{"formula": "BaGd2Se4", "sg": "Pnma", "case": "at 300 K", "xc": "r2SCAN+rVV10", "lattice thermal conductivity within one 100 nm grain (a) [W/(m K)]": 1.0, "lattice thermal conductivity within one 100 nm grain (b) [W/(m K)]": 2.6, "lattice thermal conductivity within one 100 nm grain (c) [W/(m K)]": 1.2}
{"formula": "Sr3Ag2Al9", "sg": "No. 71", "xc": "r2SCAN", "interband ε2 (0.5 eV)": 46, "interband ε2 (0.75 eV)": 40, "interband ε2 (1 eV)": 35, "interband ε2 (1.25 eV)": 42, "interband ε2 (1.5 eV)": 40, "interband ε2 (2 eV)": 26}
{"formula": "BaBAsO5", "sg": "P3121", "case": "holes", "xc": "HSE06 + spin-orbit coupling", "highest power factor over relaxation time (300 K) [×10¹⁰ W/(m K² s)]": 17, "highest power factor over relaxation time (600 K) [×10¹⁰ W/(m K² s)]": 22, "highest power factor over relaxation time (900 K) [×10¹⁰ W/(m K² s)]": 24}
{"formula": "C4H4CaO6", "sg": "No. 15", "case": "point defect N_O, 8f site at (0.05, 0.34, 0.99)", "xc": "HSE06", "transition level above valence band (+1/-1) [eV]": 2.60, "transition level below conduction band (+1/-1) [eV]": 3.70}